When R-3m NaErS2(0001) on Fm-3m CaF2(111) is calculated with r²SCAN+rVV10, the ideal work of separation is 0.459 J m⁻², the minimum atom–atom distance between film and substrate is 2.38 Å and the interfacial dipole is -0.985 eV. We ran r²SCAN+rVV10 on the BN(110) [F-43m]/ThSe2(100) [Pnma] interface and found that its ideal work of separation is 0.24 J m⁻², its minimum atom–atom distance between film and substrate is 2.72 Å and its interfacial dipole is 0.37 eV. When the PdHg(111) [P4/mmm]/CdSe(110) [F-43m] interface is calculated with r²SCAN+rVV10 (remark: this method failed a lab check: work of separation), the ideal work of separation is 1.16 J m⁻². We ran r²SCAN+rVV10 on the YN(100) [Fm-3m]/BaNiO3(11-20) [P6_3/mmc] interface and found that its ideal work of separation is 1.11 J m⁻², its minimum atom–atom distance between film and substrate is 2.27 Å and its interfacial dipole is -0.83 eV. We ran r²SCAN+rVV10 on I-42d ZnCN2(110) on P63/mmc WS2(0001) and found that its ideal work of separation is 0.294 J m⁻², its minimum atom–atom distance between film and substrate is 3.06 Å and its interfacial dipole is 0.0992 eV. We ran r²SCAN+rVV10 on the Ni3P(100) [I-4]/RuAs2(101) [Pnnm] interface (remark: this method failed a lab check: work of separation) and found that its ideal work of separation is 2.94 J m⁻². We ran r²SCAN+rVV10 on the Pr2O2S(0001) [P-3m1]/MoTe2(0001) [P6_3/mmc] interface and found that its ideal work of separation is 0.376 J m⁻², its minimum atom–atom distance between film and substrate is 3.16 Å and its interfacial dipole is -0.0918 eV. We ran r²SCAN+rVV10 on I4/mmm SrGa4(112) on C2/m CuAl(001), fit 2 and found that its ideal work of separation is 1.96 J m⁻², its minimum atom–atom distance between film and substrate is 2.44 Å and its contact potential Vc is -0.627 eV. We ran r²SCAN+rVV10 on the MnF2(100) [P4_2/mnm]/Nb2O5(001) [C2/c] interface and found that its ideal work of separation is 0.592 J m⁻², its minimum atom–atom distance between film and substrate is 2.03 Å and its interfacial dipole is -0.321 eV. We ran r²SCAN+rVV10 on the Ba4Sb2O(001) [I4/mmm]/NaInSe2(10-14) [R-3m] interface and found that its ideal work of separation is 0.492 J m⁻², its minimum atom–atom distance between film and substrate is 2.91 Å and its interfacial dipole is -0.510 eV. When F-43m BN(110) on P-3m1 SrZn2As2(0001) is calculated with r²SCAN+rVV10, the ideal work of separation is 0.76 J m⁻², the minimum atom–atom distance between film and substrate is 2.10 Å and the interfacial dipole is 0.13 eV. We ran r²SCAN+rVV10 on the Hf3Si2(100) [P4/mbm]/ZnSiO3(110) [C2/c] interface (remark: this method failed a lab check: work of separation) and found that its ideal work of separation is 2.29 J m⁻².